Mg4OF6 (space group #186) was studied in r2SCAN+rVV10, where its unit-cell volume equals 220.4 Å³ and its number of atoms in the cell equals 22.
Within DFT (r2SCAN), Pt2Ir (space group #164) is found to have a unit-cell volume (Z = 1) of 44.76 Å³.
SnGe3C4 (space group C2/m) was studied in DFT-PBE, where its unit-cell volume (32 atoms) equals 438.6 Å³.
ZrTi2C (space group C2/m) was studied in DFT (r2SCAN), where its unit-cell volume (8 atoms) equals 127.4 Å³.